Computed values

With DFT (PBEsol), we obtain for B2PSb (space group P-4m2) (pressurized to 8 GPa) a lowest optical phonon at the zone centre (negative if imaginary) of 196.5 cm⁻¹, a mean lattice thermal conductivity at 300 K of 247.6 W/(m K), a lattice thermal conductivity across the c axis at 300 K of 285.0 W/(m K), a lattice thermal conductivity along the c axis at 300 K of 172.8 W/(m K) and a mean lattice thermal conductivity at 300 K with a single isotope of each element of 327.2 W/(m K).